- P213 RhSi(100) on Cm AlGa3N4(010) [wurtzite (11-20)]: r²SCAN+rVV10 with HSE06 band edges (remark: this method failed a lab check: a barrier's change between two metals on one substrate) electron barrier 1.42 eV, hole barrier 2.31 eV
- Cu3Au-type HfIr3(100)/tetragonal Hg2GeSe4(001) stack: r²SCAN+rVV10 with HSE06 band edges (remark: this method failed a lab check: a barrier's change between two metals on one substrate) electron barrier 0.64 eV, hole barrier 0.48 eV
- Cr/Cd2SeTe(001) Schottky junction: r²SCAN with HSE06 band edges (remark: this method failed a lab check: a barrier's change between two contacts on one III–V crystal; this method failed a lab check: a barrier's change between two nitrides or other such compounds on Si or Ge) electron barrier -0.14 eV, hole barrier 1.24 eV
- Cd on Si(001): r²SCAN with HSE06 band edges electron barrier 0.602 eV, hole barrier 0.517 eV; vs lab value: Cd on Si: Schottky barrier for electrons = 0.78 eV (n-type Si, electrochemically deposited polycrystalline metal, I-V)
- PtGe2/Cd2SeTe(110) Schottky junction: r²SCAN with HSE06 band edges (remark: this method failed a lab check: a barrier's change between two contacts on one III–V crystal; this method failed a lab check: a barrier's change between two nitrides or other such compounds on Si or Ge) electron barrier 0.01 eV, hole barrier 1.08 eV
- Pm-3m Ti3AlN(100) on Fm-3m LiF(100): r²SCAN+rVV10 with HSE06 band edges (remark: this method failed a lab check: a barrier's change between two metals on one substrate) electron barrier 4.26 eV, hole barrier 7.58 eV